Simulation summary

Calculations on ordered K₁.₅Na₀.₅S₂O₃ (P-3m1) with DFT-HSE06 yield a net magnetic moment of 0.00 μB per atom.
With DFT-r2SCAN, we obtain for V2OsN (P-6m2) a net magnetic moment of 0.00 μB per atom.
With DFT-PBEsol, we obtain for a neutral Ge monovacancy (site 4 of 5) in ordered Si₀.₅Ge₂.₅N₄ (Pm) (28-atom cell) a mean outward shift of the defect site's first shell of neighbours of 0.012 Å and a largest shift of a host atom of 0.190 Å.
With DFT-PBEsol, we obtain for GaBP₂ (R3m) (+3.6% shear strain between [0001] and [1-100]) a shear modulus (Hill average) of 77.84 GPa, a Young's modulus (Hill average) of 189.2 GPa, an energy relative to the unstrained cell of 4.521 meV/atom, a shear stress of 2.545 GPa, a Poisson's ratio (Hill average) of 0.215 and a longitudinal speed of sound in a polycrystal of 7.524 km/s.
With DFT-r2SCAN, we obtain for LiCaFeF6 (P1) a formation energy of -3.22 eV per atom.
With DFT-PBEsol, we obtain for W₃Nb (Pm-3m) a volume of 16.5 Å³ per atom.
Calculations on IrNi₃H (Pm-3m) with DFT-r2SCAN yield a volume of 9.6 Å³ per atom.
Calculations on rubidium tetrafluoroaluminate (RbAlF₄) (P4/mbm) with HSE06@PBE yield a theoretical smallest direct gap of 9.657 eV.